Pd7In (I4/mmm)
functional: r²SCAN
energy above the convex hull: 9 meV per atom
E_coh per atom: 4.14 eV atom⁻¹
D(EF): 1.21 per eV per atom
bare electronic specific heat coefficient γ: 22.88 mJ/(mol K²)
density ρ: 11.57 g/cm^3

Rb3HgNp3S8 (C2/m, No. 12)
functional: r2SCAN+rVV10
energy above the convex hull: 58 meV per atom
E_coh per atom: 4.41 eV atom⁻¹
D(EF): 0.30 per eV per atom
bare electronic specific heat coefficient γ: 10.6 mJ/(mol K²)
density ρ: 5.44 g/cm^3
formation energy E_f calculated with spin–orbit coupling (SOC): -1.554 eV atom⁻¹

MgAg4Bi (F-43m)
functional: r²SCAN
energy above the convex hull: 85 meV per atom
E_coh per atom: 2.58 eV atom⁻¹
D(EF): 0.40 per eV per atom
bare electronic specific heat coefficient γ: 5.64 mJ/(mol K²)
density ρ: 9.00 g/cm^3
formation energy E_f calculated with spin–orbit coupling (SOC): 0.007 eV atom⁻¹

YSc2Cu (Immm, No. 71)
functional: r²SCAN
energy above the convex hull: 80 meV per atom
E_coh per atom: 4.09 eV atom⁻¹
D(EF): 1.16 per eV per atom
bare electronic specific heat coefficient γ: 10.96 mJ/(mol K²)
density ρ: 4.38 g/cm^3

CuAgGa2 (R3m, No. 160)
functional: r²SCAN
energy above the convex hull: 111 meV per atom
E_coh per atom: 3.07 eV atom⁻¹
D(EF): 0.30 per eV per atom
bare electronic specific heat coefficient γ: 2.88 mJ/(mol K²)
density ρ: 8.40 g/cm^3

Ce2NiB10 (Pbam, No. 55)
functional: r²SCAN
energy above the convex hull: 0.0 meV per atom
E_coh per atom: 6.35 eV atom⁻¹
D(EF): 0.46 per eV per atom
bare electronic specific heat coefficient γ: 14.0 mJ/(mol K²)
density ρ: 5.70 g/cm^3

inverse perovskite Dy3InN
functional: r²SCAN
energy above the convex hull: 0.0 meV per atom
D(EF): 0.36 per eV per atom
bare electronic specific heat coefficient γ: 4.25 mJ/(mol K²)
density ρ: 9.30 g/cm^3

Sc4N3 (R-3m, No. 166)
functional: r²SCAN
energy above the convex hull: 12 meV per atom
E_coh per atom: 6.23 eV atom⁻¹
D(EF): 0.25 per eV per atom
bare electronic specific heat coefficient γ: 4.20 mJ/(mol K²)
density ρ: 3.94 g/cm^3

Ag5Zn (R-3c, No. 167)
functional: r²SCAN
energy above the convex hull: 13 meV per atom
E_coh per atom: 2.64 eV atom⁻¹
D(EF): 0.26 per eV per atom
bare electronic specific heat coefficient γ: 3.72 mJ/(mol K²)
density ρ: 10 g/cm^3

Mn3PdN antiperovskite
functional: r²SCAN
energy above the convex hull: 0.0 meV per atom
E_coh per atom: 4.26 eV atom⁻¹
D(EF): 0.39 per eV per atom
bare electronic specific heat coefficient γ: 4.65 mJ/(mol K²)
density ρ: 7.52 g/cm^3

Fe5Co6Zn (Immm, No. 71)
functional: r²SCAN
energy above the convex hull: 7 meV per atom
E_coh per atom: 4.62 eV atom⁻¹
D(EF): 0.15 per eV per atom
bare electronic specific heat coefficient γ: 4.2 mJ/(mol K²)
density ρ: 8.49 g/cm^3

TiV4Fe (C2/m, No. 12)
functional: r²SCAN
energy above the convex hull: 61 meV per atom
E_coh per atom: 4.69 eV atom⁻¹
D(EF): 0.76 per eV per atom
bare electronic specific heat coefficient γ: 10.74 mJ/(mol K²)
density ρ: 6.24 g/cm^3

BaMg3Ni (Pm-3m, No. 221)
functional: r²SCAN
energy above the convex hull: 64 meV per atom
E_coh per atom: 2.42 eV atom⁻¹
D(EF): 0.56 per eV per atom
bare electronic specific heat coefficient γ: 6.55 mJ/(mol K²)
density ρ: 3.45 g/cm^3

Sr2AgGa (P4/mmm)
functional: r²SCAN
energy above the convex hull: 92 meV per atom
E_coh per atom: 2.63 eV atom⁻¹
D(EF): 0.70 per eV per atom
bare electronic specific heat coefficient γ: 6.60 mJ/(mol K²)
density ρ: 4.97 g/cm^3

SrCaSi4 (P-3m1, No. 164)
functional: r²SCAN
energy above the convex hull: 16 meV per atom
E_coh per atom: 4.17 eV atom⁻¹
D(EF): 0.17 per eV per atom
bare electronic specific heat coefficient γ: 2.34 mJ/(mol K²)
density ρ: 2.96 g/cm^3

MnPd6Au2 (C2/m, No. 12)
functional: r²SCAN
energy above the convex hull: 3 meV per atom
E_coh per atom: 4.07 eV atom⁻¹
D(EF): 0.64 per eV per atom
bare electronic specific heat coefficient γ: 13.59 mJ/(mol K²)
density ρ: 12.97 g/cm^3
formation energy E_f calculated with spin–orbit coupling (SOC): -0.224 eV atom⁻¹

Hf2TiNiPd3As4 (Pm, No. 6)
functional: r²SCAN
energy above the convex hull: 13 meV per atom
E_coh per atom: 4.97 eV atom⁻¹
D(EF): 0.09 per eV per atom
bare electronic specific heat coefficient γ: 2.3 mJ/(mol K²)
density ρ: 9.62 g/cm^3
formation energy E_f calculated with spin–orbit coupling (SOC): -0.804 eV atom⁻¹

Cu8Sb (I4/mmm, No. 139)
functional: r²SCAN
energy above the convex hull: 63 meV per atom
E_coh per atom: 3.68 eV atom⁻¹
D(EF): 0.31 per eV per atom
bare electronic specific heat coefficient γ: 6.66 mJ/(mol K²)
density ρ: 9.16 g/cm^3
formation energy E_f calculated with spin–orbit coupling (SOC): 0.064 eV atom⁻¹

LaNi5Ge2 (Immm, No. 71)
functional: r²SCAN
energy above the convex hull: 70 meV per atom
E_coh per atom: 4.75 eV atom⁻¹
D(EF): 0.62 per eV per atom
bare electronic specific heat coefficient γ: 11.76 mJ/(mol K²)
density ρ: 8.25 g/cm^3

Ca2PtGe3 (Fmmm)
functional: r²SCAN
energy above the convex hull: 11 meV per atom
E_coh per atom: 4.39 eV atom⁻¹
D(EF): 0.34 per eV per atom
bare electronic specific heat coefficient γ: 4.74 mJ/(mol K²)
density ρ: 6.19 g/cm^3
formation energy E_f calculated with spin–orbit coupling (SOC): -0.796 eV atom⁻¹

Ba2Ag3Zn4Al (P-4m2, No. 115)
functional: r²SCAN
energy above the convex hull: 75 meV per atom
E_coh per atom: 2.42 eV atom⁻¹
D(EF): 0.51 per eV per atom
bare electronic specific heat coefficient γ: 12.1 mJ/(mol K²)
density ρ: 6.38 g/cm^3

SrZnBi2 (Pnma, No. 62)
functional: r2SCAN+rVV10
energy above the convex hull: 19 meV per atom
E_coh per atom: 2.72 eV atom⁻¹
D(EF): 0.10 per eV per atom
bare electronic specific heat coefficient γ: 0.92 mJ/(mol K²)
density ρ: 8.07 g/cm^3
formation energy E_f calculated with spin–orbit coupling (SOC): -0.520 eV atom⁻¹

Ag2HgGeTe2S2 (Fmm2, No. 42)
functional: r2SCAN+rVV10
energy above the convex hull: 71 meV per atom
E_coh per atom: 2.94 eV atom⁻¹
D(EF): 0.01 per eV per atom
bare electronic specific heat coefficient γ: 0.16 mJ/(mol K²)
density ρ: 6.20 g/cm^3
formation energy E_f calculated with spin–orbit coupling (SOC): -0.149 eV atom⁻¹

CuRh3O6 (Cmmm)
functional: r²SCAN
energy above the convex hull: 69 meV per atom
E_coh per atom: 4.55 eV atom⁻¹
D(EF): 0.43 per eV per atom
bare electronic specific heat coefficient γ: 10.2 mJ/(mol K²)
density ρ: 7.16 g/cm^3